DFT results

compound	space group	theory	remark	result
Bi2 O5 Zr1	P1	r2SCAN+rVV10	-	unit-cell volume 493.1 Å³; number of atoms in the cell 32
F8 La1 Li2 Np1	I-4	r2SCAN+U	-	unit cell volume (Z = 2) 325.9 Å³; volume per atom 13.58 Å³
Bi1 Mn2 Rh3	P-3m1	AM05	-	unit cell volume 90.92 Å³; number of atoms in the cell 6; volume per atom 15.15 Å³
Ga1 Li1 Na2	Fm-3m	r2SCAN	-	volume of the conventional unit cell 385.9 Å³; number of atoms in the cell 16; volume per atom 24.12 Å³
La2SnTe	R-3m	r2SCAN+rVV10	-	volume of the conventional unit cell (hexagonal axes) 420.2 Å³; number of atoms in the cell 12
Cs2 Pd1 Se8	I4_1/acd	r2SCAN+rVV10	-	cell volume V (Z = 8) 2890 Å³
Ca1 Mn2 O4	Pnma	r2SCAN+U	-	volume of the conventional unit cell 298.5 Å³; number of atoms in the cell 28
Au1 Cu1 Lu2	Pmc2_1	PET-OMat-S (machine-learned potential)	-	cell volume V (Z = 2) 170.8 Å³
Ni1 Sb1 Zr1	Pnma	LDA	-	volume of the conventional unit cell 203.5 Å³; number of formula units Z 4
O5 Pb3 Zr1	I4/mcm	SevenNet-l3i5 (machine-learned potential)	-	unit cell volume (Z = 4) 617.1 Å³
Ni3 O24 P6 Sn2 V1	R3	r2SCAN+U	-	volume of the conventional unit cell (hexagonal axes) 1297 Å³; number of formula units Z 3; volume per atom 12.01 Å³
Mo3 Nb1 S5 Se3	P3m1	GFN1-xTB (tight binding)	doubtful: it relaxed to a cell whose proportions differ from the given one's by over 8%	unit-cell volume (Z = 1) 217.0 Å³
Al4 Ba1 O7	P-31c	r2SCAN+rVV10	-	volume of the unit cell (Z = 2) 276.0 Å³; volume per atom 11.50 Å³
Pd2B	Pnnm	MACE-MPA-0 (machine-learned potential)	-	cell volume V 78.62 Å³; number of formula units Z 2
Al3 Mg1 Sr2	Cm	r2SCAN	-	cell volume 322.6 Å³; number of atoms in the cell 12
BaSrCl4	P4/mmm	PBE	-	unit-cell volume 188.1 Å³; number of formula units Z 1
Au2 Cu3	I4/mmm	OFR2	-	unit cell volume (Z = 2) 137.0 Å³
Cr4Pd	Fmmm	HSE03	-	unit cell volume (20 atoms) 240.0 Å³; volume per atom 12.00 Å³
As1 P3 Pt2	P2_1	HSE06	-	unit cell volume (12 atoms) 191.2 Å³; volume per atom 15.94 Å³
As1 Ga3 P2	P-4m2	PBEsol+D3(BJ)	-	unit cell volume 250.2 Å³; number of atoms in the cell 12
SnO2	Fd-3m	PBE	-	unit cell volume (Z = 8) 705.6 Å³
Ga2 Ge1 Te4	I-4	PBEsol	-	unit-cell volume (14 atoms) 451.4 Å³; volume per atom 32.25 Å³
NaBF4	I-4	PBE	-	unit cell volume (Z = 2) 268.2 Å³
Cd4 O9 Sb2	P-3c1	r2SCAN	-	volume of the conventional unit cell (Z = 2) 392.4 Å³